First-principles data

## NiPt2O6As (space group C2/c, No. 15)
r2SCAN+U results
fractional change in magnetic moment per fractional change in volume: 0.69
bulk modulus B: 164 GPa

## CoFe3Nb2 (space group R-3m, No. 166)
HSE06 results
remark: doubtful; without LO-TO splitting
highest phonon wavenumber at q = 0 (without LO–TO splitting): 368 cm⁻¹